When hexagonal Zn<sub>5</sub>Y (space group P6/mmm) is calculated with GGA-PBEsol, the density of states N(E) averaged over approximately E<sub>F</sub> ± 0.2 eV is 0.323 states/eV per atom, the Drude plasma energy ħω_p averaged over directions is 5.086 eV, the in-plane Drude plasma frequency is 4.778 eV, the Drude ħω_p (c-axis component) is 5.652 eV, the mean ρ<sub>0</sub> × λ over crystal directions is 14.24 10⁻¹⁶ Ω m² and the product of resistivity and electron mean free path in the ab plane is 15.23 10⁻¹⁶ Ω m².
We ran HSE on orthorhombic VZr<sub>2</sub>N<sub>3</sub> (space group Amm2) (on the lattice of Nb2VN3) and found that its density of states N(E) averaged over approximately E<sub>F</sub> ± 0.2 eV is 0.285 states/eV per atom.
When In2Si5 (space group R-3m) is calculated with r²SCAN (remark: doubtful), the density of states N(E) averaged over approximately E<sub>F</sub> ± 0.2 eV is 0.344 states/eV per atom.
We ran MS-B86bl on tetragonal RuY<sub>2</sub>Ca (space group P4/mmm) and found that its density of states N(E) averaged over approximately E<sub>F</sub> ± 0.2 eV is 0.670 states/eV per atom.
When tetragonal PdIrSi (space group P4/nmm) is calculated with WC, the density of states N(E) averaged over approximately E<sub>F</sub> ± 0.2 eV is 0.696 states/eV per atom.
We ran LDA on hexagonal Ti<sub>3</sub>Ta<sub>2</sub>CN<sub>4</sub> (space group P-6m2) and found that its density of states N(E) averaged over approximately E<sub>F</sub> ± 0.2 eV is 0.805 states/eV per atom and its maximum spin magnetic moment on a single atom is 0.001 μ_B.
We ran v2-sregTM on the (110) surface of IrRh (space group Pmmn) (8.8 Å film) and found that its density of states N(E) averaged over approximately E<sub>F</sub> ± 0.2 eV is 1.292 states/eV per atom.
When rhombohedral Bi<sub>2</sub>Ti<sub>3</sub> (space group R-3m) is calculated with GGA-PBEsol, the density of states N(E) averaged over approximately E<sub>F</sub> ± 0.2 eV is 0.678 states/eV per atom, the G<sub>VRH</sub> is 39.34 GPa, the VRH Young's modulus is 102.9 GPa, the elastic stiffness c11 is 148.3 GPa, the elastic stiffness c12 is 68.57 GPa and the elastic stiffness c13 is 56.66 GPa.
When tetragonal InPt<sub>3</sub> (space group I4/mmm) is calculated with WC, the density of states N(E) averaged over approximately E<sub>F</sub> ± 0.2 eV is 0.678 states/eV per atom.
When tetragonal Cu<sub>2</sub>PtSc (space group P4/mmm) (at 10 GPa) is calculated with mBEEF, the density of states N(E) averaged over approximately E<sub>F</sub> ± 0.2 eV is 0.557 states/eV per atom and the mean Fermi velocity ⟨v<sub>F</sub>⟩ is 4.588 10⁵ m/s.
We ran r²SCAN+rVV10 on the (100) surface of LaCo2Ga5 (space group Immm) (9.9 Å film) and found that its density of states N(E) averaged over approximately E<sub>F</sub> ± 0.2 eV is 0.600 states/eV per atom.
We ran r²SCAN+SOC on tetragonal Zr<sub>3</sub>Hf<sub>2</sub>C<sub>2</sub>N<sub>3</sub> (space group I4/mmm) and found that its density of states N(E) averaged over approximately E<sub>F</sub> ± 0.2 eV is 0.240 states/eV per atom.